{"formula": "scandium oxyiodide(100)", "sg": "C2/m", "xc": "r2SCAN+rVV10", "surface electron affinity (semilocal DFT) [eV]": 3.73, "semilocal ionisation potential IP = E_vac − EV [eV]": 6.04}